At the DFT-PBEsol level, cubic perovskite RuCaO₃ (remark: another spin order may be lower) shows a magnetic moment of 1.56 μB/formula unit. According to DFT-r2SCAN, OsReCl6 (space group P-31m) has a magnetic moment per formula unit of 0.44 μB. According to DFT-r2SCAN, Ta4MoS8 (space group P63/mmc) has a total spin moment of 0.00 μB/formula unit. According to r2SCAN+rVV10, Sr3Sc4O9 (space group R3) has a total magnetic moment of 0.00 μB per formula unit.